compound & symmetry & functional & quasiparticle weight at valence top & quasiparticle weight at conduction bottom \\
\hline
Sr2Ti6O13 & C2/m, No. 12 & GW (G₀W₀@r2SCAN) & 0.62 & 0.67 \\
AuCrSe2 & R-3m, No. 166 & GW (G₀W₀@r2SCAN) & 0.77 & 0.70 \\